{"formula": "Sc2Dy3S7", "sg": "C2/m", "xc": "r2SCAN", "average Dy Bader charge [e]": 1.93, "average Sc Bader charge [e]": 1.82, "average S Bader charge [e]": -1.35}
{"formula": "Cu4P", "sg": "I-42m", "xc": "r2SCAN", "average Cu Bader charge [e]": 0.17, "average P Bader charge [e]": -0.67}
{"formula": "RhLa2Ge6", "sg": "P-3m1", "xc": "r2SCAN", "average La Bader charge [e]": 1.46, "average Rh Bader charge [e]": -0.64, "average Ge Bader charge [e]": -0.38}
{"formula": "TaTiN", "sg": "P3m1", "xc": "r2SCAN", "average Ti Bader charge [e]": 1.41, "average Ta Bader charge [e]": 0.43, "average N Bader charge [e]": -1.84}